First-principles data

| crystal | symmetry | method | result |
|---|---|---|---|
| Ge4La2PdRh3 | P-4m2 | DFT-r2SCAN | unit cell volume (Z = 1) 188.6 Å³; volume per atom 18.86 Å³ |
| AlO4Ti2 | I-4 | r2SCAN+U | conventional cell volume (Z = 4) 295.4 Å³ |